{"formula": "La6Ga2NO", "sg": "Fm-3m, no. 225", "xc": "PBEsol", "volume of the unit cell [Å³]": 980.0, "number of atoms in the cell": 40}
{"formula": "Ti2LiSn", "sg": "Cmmm, no. 65", "xc": "HSE06", "unit cell volume [Å³]": 138.6, "number of atoms in the cell": 8, "volume per atom [Å³]": 17.32}
{"formula": "NpNi4Hg", "sg": "F-43m, no. 216", "xc": "r²SCAN", "cell volume V (Z = 4) [Å³]": 343.0}
{"formula": "ThAl3", "sg": "P63/mmc", "xc": "MACE-MPA-0 (machine-learned potential)", "cell volume [Å³]": 168.1, "number of formula units Z": 2}
{"formula": "Rb2Li12S7", "sg": "P-6", "xc": "r2SCAN+rVV10", "unit cell volume [Å³]": 348.6, "number of formula units Z": 1}
{"formula": "Li2SrO2", "sg": "Pnma", "xc": "r²SCAN", "cell volume V (20 atoms) [Å³]": 220.6}
{"formula": "Sc3BiS6", "sg": "P2_1/m, no. 11", "xc": "PBEsol", "unit cell volume [Å³]": 405.4, "number of atoms in the cell": 20, "volume per atom [Å³]": 20.27}
{"formula": "Hf3IrCu2", "sg": "P-3m1, no. 164", "xc": "r²SCAN", "unit cell volume (6 atoms) [Å³]": 101.8}